Within LDA, β-LiAl is found to have a cell volume of 245.2 Å³, a number of atoms in the cell of 16 and a volume per atom of 15.33 Å³.